DFT results

formula & symmetry & functional & cell volume V [Å³] & number of atoms in the cell & volume per atom [Å³] \\
\hline
Rh4As & Cmmm & r2SCAN & 148.9 & 10 & 14.89 \\